First-principles data

- BaCuCrS3 (P21/m): r2SCAN meta-GGA unit-cell volume (12 atoms) 246.2 Å³, volume per atom 20.52 Å³
- orthorhombic Re5Al (Cmmm): DFT (PBEsol) unit cell volume 174.3 Å³, number of atoms in the cell 12, volume per atom 14.52 Å³
- rhombohedral Na4BaP2 (R-3m): r2SCAN+rVV10 unit cell volume (hexagonal axes, Z = 3) 524.6 Å³
- Au6Cu5 (Immm): MACE-MPA-0 (machine-learned potential) conventional cell volume (Z = 2) 350.0 Å³
- trigonal InGaN2 (P3m1): GFN1-xTB (tight binding) unit-cell volume 119.6 Å³, number of formula units Z 2
- tetragonal copper cadmium germanium selenide: PET-OMat-S+D3(BJ) (machine-learned potential) volume of the conventional unit cell 365.8 Å³, number of atoms in the cell 16, volume per atom 22.87 Å³
- orthorhombic YAcPdSe3 (Cmcm): r2SCAN meta-GGA unit cell volume 591.4 Å³, number of formula units Z 4
- InAlGa2O6 (R3): DFT (PBEsol) volume of the conventional unit cell (hexagonal axes) 303.9 Å³, number of formula units Z 3, volume per atom 10.13 Å³
- monoclinic In3Ga3Sb2As4 (Cm): PET-MAD-S 1.6 (machine-learned potential) unit cell volume 662.7 Å³, number of atoms in the cell 24
- HP1-silicon(IV) sulfide (P21/c): HSE06+D3 unit cell volume 286.5 Å³, number of formula units Z 4
- rhombohedral AgIn(SeO4)2 (R-3): r2SCAN meta-GGA unit cell volume (hexagonal axes) 478.8 Å³, number of atoms in the cell 36
- tetragonal MnFe2MgN (P4/mmm): PET-OMat-S (machine-learned potential) volume of the conventional unit cell 55.87 Å³, number of atoms in the cell 5